Measurements on Sb on Si find a Schottky barrier for electrons of 0.3 eV (100 to 200 K, n-type, polycrystalline contact, (111) and (100) faces, C-V) and a Schottky barrier for holes of 0.73 eV (p-type, polycrystalline contact). We ran r2SCAN+rVV10 with HSE06 band edges on the R-3m Sb (0001)/Fd-3m Si (100) interface, lattice match 4 (remark: this method failed a lab check: a barrier's change between two metals on one substrate) and found that its Φ_Bn is 0.420 eV and its Φ_Bp is 0.695 eV.

We ran r2SCAN+rVV10 with HSE06 band edges on the Fm-3m Cu (111)/Imma Ca₃GeO (100) interface, lattice match 2 (remark: this method failed a lab check: a barrier's change between two metals on one substrate) and found that its Φ_Bn is 0.862 eV and its Φ_Bp is -0.252 eV.

We ran r2SCAN+rVV10 with HSE06 band edges on P213 CoSi(110) on P2/c InTaO4(110) (remark: this method failed a lab check: a barrier's change between two metals on one substrate) and found that its Φ_Bn is 1.26 eV and its Φ_Bp is 4.09 eV.

When Y on AlGaSb2(001) is calculated with r2SCAN with HSE06 band edges (remark: this method failed a lab check: a barrier's change between two contacts on one III–V crystal; this method failed a lab check: a barrier's change between two nitrides or other such compounds on Si or Ge), the Φ_Bn is 0.20 eV and the Φ_Bp is 0.65 eV.

We ran r2SCAN+rVV10 with HSE06 band edges on the I4₁/amd Sn (100)/F-43m ZnTe (110) interface (remark: this method failed a lab check: a barrier's change between two metals on one substrate) and found that its Φ_Bn is 1.33 eV and its Φ_Bp is 0.701 eV.

We ran r2SCAN+rVV10 with HSE06 band edges on the Fm-3m Pd (111)/P-3m1 Ba₅Nb₄O₁₅ (0001) interface (remark: this method failed a lab check: a barrier's change between two metals on one substrate) and found that its Φ_Bn is 1.14 eV and its Φ_Bp is 2.96 eV.

When TaB2 on diamond(001) is calculated with r2SCAN with HSE06 band edges (remark: this method failed its lab check), the Φ_Bn is 4.19 eV and the Φ_Bp is 1.11 eV.

We ran r2SCAN with HSE06 band edges on a PdSn/N-terminated diamond (110) stack (remark: this method failed its lab check) and found that its Φ_Bn is 1.66 eV and its Φ_Bp is 3.64 eV.

We ran r2SCAN+rVV10 with HSE06 band edges on the Cmcm ZrSi₂ (001)/Ia-3 Y₂O₃ (110) interface (remark: this method failed a lab check: a barrier's change between two metals on one substrate) and found that its Φ_Bn is 1.60 eV and its Φ_Bp is 4.08 eV.

When Au(001)/GaAs(001) interface with Al on the Ga site (incorporated dose: 1.56x10^14 at/cm2) is calculated with HSE06 hybrid DFT (remark: an idealized interface; the same calculation in r2SCAN failed its lab check on Si and Ge), the Schottky barrier height for electrons is 0.87 eV and the φ_B,p is 0.48 eV.

When the Pm-3m PrCd (100)/I-42m Cu₂HgGeS₄ (001) interface is calculated with r2SCAN+rVV10 with HSE06 band edges (remark: this method failed a lab check: a barrier's change between two metals on one substrate; 4f levels left out), the Φ_Bn is 0.50 eV and the Φ_Bp is 0.59 eV.

When the P4₂/n Nb₃Si (110)/Pnnm RuP₂ (010) interface is calculated with r2SCAN+rVV10 with HSE06 band edges (remark: this method failed a lab check: a barrier's change between two metals on one substrate), the Φ_Bn is -0.0442 eV and the Φ_Bp is 1.09 eV.

When amorphous Hf0.9Mg0.1O1.9 on 4H-SiC is calculated with r2SCAN with hybrid band edges (remark: a learned potential made the glass; this method failed a lab check: barrier for electrons), the conduction-band offset ΔE_c (Hf₀.₉Mg₀.₁O₁.₉ relative to 4H-SiC) is 0.747 eV.

When the Fm-3m TaC (100)/Pmn2₁ AgCd₂GaS₄ (100) interface is calculated with r2SCAN+rVV10 with HSE06 band edges (remark: this method failed a lab check: a barrier's change between two metals on one substrate), the Φ_Bn is 0.71 eV and the Φ_Bp is 1.52 eV.

When Im-3m Ta(111) on R-3m GaGeTe(0001) is calculated with r2SCAN+rVV10 with HSE06 band edges (remark: this method failed a lab check: a barrier's change between two metals on one substrate), the Φ_Bn is 0.808 eV and the Φ_Bp is -0.00398 eV.

When a Hf/AlGaSb₂ (110) stack is calculated with r2SCAN with HSE06 band edges (remark: this method failed a lab check: a barrier's change between two contacts on one III–V crystal; this method failed a lab check: a barrier's change between two nitrides or other such compounds on Si or Ge), the Φ_Bn is 0.35 eV and the Φ_Bp is 0.50 eV.

When the Fm-3m TiN (100)/Cmcm CaPtO₃ (010) interface, lattice match 3 is calculated with r2SCAN+rVV10 with HSE06 band edges (remark: this method failed a lab check: a barrier's change between two metals on one substrate), the Φ_Bn is 0.840 eV and the Φ_Bp is 2.27 eV.

When WSi2 on Si(001), with segregated La is calculated with r2SCAN with HSE06 band edges (remark: this method failed its lab check), the Φ_Bn is 0.34 eV and the Φ_Bp is 0.78 eV.

We ran r2SCAN+rVV10 with HSE06 band edges on Fd-3m SrPd2(111) on Pbam Ca2SnO4(010) (remark: this method failed a lab check: a barrier's change between two metals on one substrate) and found that its Φ_Bn is 1.14 eV and its Φ_Bp is 3.34 eV.

We ran r2SCAN+rVV10 with HSE06 band edges on single-layer WS₂ contacted by Nb (100) (remark: the sheet didn't stay whole; this method failed a lab check: a barrier's change between two contacts, against spectra) and found that its Φ_Bn is 0.715 eV and its Φ_Bp is 1.351 eV.

We ran r2SCAN with HSE06 band edges on VPt2 on ZnO(0001) (remark: this method failed its lab check) and found that its Φ_Bn is -0.08 eV and its Φ_Bp is 2.58 eV.

We ran r2SCAN with HSE06 band edges on LaSi on Si(110), with segregated N (remark: this method failed its lab check) and found that its Φ_Bn is 0.58 eV and its Φ_Bp is 0.54 eV.

When the Im-3m Ta (110)/P2₁/c La₂Si₂O₇ (011) interface is calculated with r2SCAN+rVV10 with HSE06 band edges (remark: this method failed a lab check: a barrier's change between two metals on one substrate), the Φ_Bn is 2.54 eV and the Φ_Bp is 4.41 eV.

We ran r2SCAN+rVV10 with HSE06 band edges on the Cmcm YGe (010)/Pm-3m Ca₃BiN (110) interface (remark: this method failed a lab check: a barrier's change between two metals on one substrate) and found that its Φ_Bn is 0.137 eV.

We ran r2SCAN+rVV10 with HSE06 band edges on the Pm-3m TmTl (111)/P2₁/c La₂Si₂O₇ (001) interface (remark: this method failed a lab check: a barrier's change between two metals on one substrate; 4f levels left out) and found that its Φ_Bn is 1.12 eV and its Φ_Bp is 5.83 eV.

When a La₅Si₃/Si (001) stack, with Sb segregated at the interface is calculated with r2SCAN with HSE06 band edges (remark: this method failed its lab check), the Φ_Bn is 0.26 eV and the Φ_Bp is 0.86 eV.

We ran r2SCAN+rVV10 with HSE06 band edges on the Im-3m Mo (110)/P4₂/mnm CoF₂ (110) interface, lattice match 4 (remark: this method failed a lab check: a barrier's change between two metals on one substrate) and found that its Φ_Bn is 2.75 eV and its Φ_Bp is 2.22 eV.

We ran r2SCAN with HSE06 band edges on a K/AlGaSb₂ (001) stack (remark: this method failed a lab check: a barrier's change between two contacts on one III–V crystal; this method failed a lab check: a barrier's change between two nitrides or other such compounds on Si or Ge) and found that its Φ_Bn is 0.154 eV and its Φ_Bp is 0.694 eV.

We ran r2SCAN with HSE06 band edges on a Mo₃P/GaSb (110) stack (remark: this method failed its lab check) and found that its Φ_Bn is 0.39 eV and its Φ_Bp is 0.15 eV.

We ran r2SCAN with HSE06 band edges on a ZrSi/InGaAs₂ (110) stack (remark: this method failed a lab check: a barrier's change between two contacts on one III–V crystal; this method failed a lab check: a barrier's change between two nitrides or other such compounds on Si or Ge) and found that its Φ_Bn is -0.15 eV and its Φ_Bp is 0.67 eV.

We ran r2SCAN with hybrid band edges on amorphous BeSrO2 on 4H-SiC (remark: a learned potential made the glass; this method failed a lab check: barrier for electrons) and found that its conduction-band offset ΔE_c (BeSrO₂ relative to 4H-SiC) is -0.17 eV.

We ran r2SCAN+rVV10 with HSE06 band edges on the Ir (001)/SrSnO₃ (001) (orthorhombic perovskite structure) interface and found that its Φ_Bn is 0.738 eV.